First-principles data

HSE06+SOC run on BaSrHfZrO6 (P21, monoclinic), negative charge carriers (e⁻) finished: maximum S²σ/τ at room temperature = 10 ×10¹⁰ W/(m K² s), maximum S²σ/τ at 600 K = 35 ×10¹⁰ W/(m K² s), maximum S²σ/τ at 900 K = 68 ×10¹⁰ W/(m K² s)
r²SCAN+SOC run on TeSe2 (R-3m, rhombohedral), negative charge carriers (e⁻) (remark: The undoped crystal's own electrons and holes change the coefficient by 10 μV/K or more up to 10¹⁸ per cm³ at 300 K, up to 10¹⁹ at 600 K and up to 10²⁰ at 900 K, and the second set's often at heavier doping and lower temperature too. Those values hang on the gap, and on giving electrons and holes the same relaxation time. r2SCAN usually makes a gap too narrow. HSE06 gives these bands a gap of 0.32 eV) finished: maximum S²σ/τ at room temperature = 5.1 ×10¹⁰ W/(m K² s), maximum S²σ/τ at 600 K = 14 ×10¹⁰ W/(m K² s), maximum S²σ/τ at 900 K = 23 ×10¹⁰ W/(m K² s)
HSE06+SOC run on AgCu3In4Te8 (P1, triclinic), negative charge carriers (e⁻) finished: peak τ-scaled power factor σS²/τ at room temperature under the constraint abs(S) ≥ 100 μV K⁻¹ = 1.0 ×10¹⁰ W/(m K² s), peak τ-scaled power factor σS²/τ at 600 K under the constraint abs(S) ≥ 100 μV K⁻¹ = 3.1 ×10¹⁰ W/(m K² s)
r²SCAN+SOC run on ErPdP (Pnma, orthorhombic), holes in the valence band (remark: The undoped crystal's own electrons and holes change the coefficient by 10 μV/K or more up to 10¹⁹ per cm³ at 300 K, up to 10²⁰ at 600 K and up to 10²⁰ at 900 K, and the second set's often at heavier doping and lower temperature too. Those values, of which some even have their sign reversed, hang on the overlap, and on giving electrons and holes the same relaxation time. r2SCAN can close a real gap. In the DFT code and without spin-orbit coupling, HSE06 gives these bands no gap) finished: maximum S²σ/τ at room temperature = 4.9 ×10¹⁰ W/(m K² s), maximum S²σ/τ at 600 K = 5.7 ×10¹⁰ W/(m K² s), maximum S²σ/τ at 900 K = 7.6 ×10¹⁰ W/(m K² s)
HSE06+SOC run on HfZr3O8 (I-42m, tetragonal), negative charge carriers (e⁻) finished: maximum S²σ/τ at room temperature = 6.0 ×10¹⁰ W/(m K² s), maximum S²σ/τ at 600 K = 23 ×10¹⁰ W/(m K² s), maximum S²σ/τ at 900 K = 41 ×10¹⁰ W/(m K² s)
HSE06+SOC run on half-Heusler ScNiSb (F-43m, cubic), holes in the valence band finished: peak τ-scaled power factor σS²/τ at room temperature under the constraint abs(S) ≥ 100 μV K⁻¹ = 6.8 ×10¹⁰ W/(m K² s)
r²SCAN+SOC run on ZnMoTeO6 (P21212, orthorhombic), holes in the valence band finished: maximum S²σ/τ at room temperature = 22 ×10¹⁰ W/(m K² s), maximum S²σ/τ at 600 K = 26 ×10¹⁰ W/(m K² s), maximum S²σ/τ at 900 K = 24 ×10¹⁰ W/(m K² s)
r²SCAN+SOC run on Sr2GeS4 (P21/m), electrons finished: maximum S²σ/τ at room temperature = 7.6 ×10¹⁰ W/(m K² s), maximum S²σ/τ at 600 K = 18 ×10¹⁰ W/(m K² s), maximum S²σ/τ at 900 K = 29 ×10¹⁰ W/(m K² s)
r²SCAN+SOC run on tristrontium dibismuthide (R-3, rhombohedral), holes in the valence band (remark: The undoped crystal's own electrons and holes change the coefficient by 10 μV/K or more up to 10¹⁸ per cm³ at 300 K, up to 10¹⁹ at 600 K and up to 10¹⁹ at 900 K, and the second set's often at heavier doping and lower temperature too. Those values hang on the gap, and on giving electrons and holes the same relaxation time. r2SCAN usually makes a gap too narrow. HSE06 gives these bands a gap of 0.25 eV) finished: maximum S²σ/τ at room temperature = 3.9 ×10¹⁰ W/(m K² s), maximum S²σ/τ at 600 K = 7.4 ×10¹⁰ W/(m K² s), maximum S²σ/τ at 900 K = 10 ×10¹⁰ W/(m K² s)
HSE06+SOC run on KSbB2O6 (Cc, monoclinic), negative charge carriers (e⁻) finished: maximum S²σ/τ at room temperature = 3.3 ×10¹⁰ W/(m K² s), maximum S²σ/τ at 600 K = 9.1 ×10¹⁰ W/(m K² s), maximum S²σ/τ at 900 K = 16 ×10¹⁰ W/(m K² s)
HSE06+SOC run on Cu2MgSiTeSe3 (Cm, monoclinic), negative charge carriers (e⁻) finished: maximum S²σ/τ at room temperature = 3.0 ×10¹⁰ W/(m K² s), maximum S²σ/τ at 600 K = 12 ×10¹⁰ W/(m K² s), maximum S²σ/τ at 900 K = 26 ×10¹⁰ W/(m K² s)
r²SCAN+SOC run on BaBOF3 (P21/c, monoclinic), negative charge carriers (e⁻) finished: maximum S²σ/τ at 600 K = 18 ×10¹⁰ W/(m K² s), maximum S²σ/τ at 900 K = 30 ×10¹⁰ W/(m K² s)